Calculated properties

Calculations on Ti2MoC2N (space group R-3m) with r2SCAN with the coupling to phonons yield a r2SCAN electronic specific heat coefficient γ, including any spin-orbit correction of 3.97 mJ/(mol K²).
Calculations on Ag7Cd (space group Fm-3m) with r2SCAN with the coupling to phonons yield a r2SCAN electronic specific heat coefficient γ, including any spin-orbit correction of 5.69 mJ/(mol K²).
With r2SCAN with the coupling to phonons, we obtain for MoTc2Ga (space group P42/mmc) (spin-orbit: if heavy) a r2SCAN electronic specific heat coefficient γ, including any spin-orbit correction of 8.72 mJ/(mol K²).
With r2SCAN with the coupling to phonons, we obtain for rhombohedral titanium vanadium carbide Ti2V3C5 (space group R-3m) (spin-orbit: if heavy) a r2SCAN electronic specific heat coefficient γ, including any spin-orbit correction of 19.95 mJ/(mol K²).